Simulation summary

We ran r²SCAN on MgCd<sub>4</sub>S<sub>3</sub>Se<sub>2</sub> (R3m) and found that its bulk modulus is 56 GPa. We ran r2SCAN+rVV10 on C<sub>2</sub>H<sub>4</sub>LiO<sub>5</sub>P (P2<sub>1</sub>/c) and found that its bulk modulus is 30 GPa. We ran r²SCAN on Ca<sub>2</sub>InGa<sub>2</sub>GeSi<sub>2</sub>O<sub>12</sub>F (P2<sub>1</sub>/m) and found that its bulk modulus is 117 GPa. We ran r2SCAN+rVV10 on Na<sub>3</sub>Fe<sub>5</sub>O<sub>9</sub> (C2/c) and found that its bulk modulus is 96 GPa. We ran r2SCAN+rVV10 on Sc<sub>3</sub>GeC (Pm-3m) and found that its bulk modulus is 114 GPa. We ran r²SCAN on Nb<sub>2</sub>RuB<sub>2</sub> (P4/mnc) and found that its bulk modulus is 283 GPa. When YAgS<sub>2</sub> (Pnma) is calculated with r²SCAN, the bulk modulus is 61 GPa. When RbAl<sub>7</sub>O<sub>2</sub>N<sub>6</sub> (I-4m2) is calculated with r2SCAN+rVV10, the bulk modulus is 160 GPa. We ran r²SCAN on Sr<sub>3</sub>PtGa<sub>10</sub>O<sub>20</sub> (C2/m) and found that its bulk modulus is 107 GPa. We ran r²SCAN on MnNi<sub>4</sub>Au (F-43m) and found that its bulk modulus is 178 GPa. When BaSi(AsO4)2 (C2/m) is calculated with r²SCAN, the bulk modulus is 76 GPa. When Li<sub>8</sub>NbO<sub>6</sub> (P-1) is calculated with r²SCAN, the bulk modulus is 105 GPa.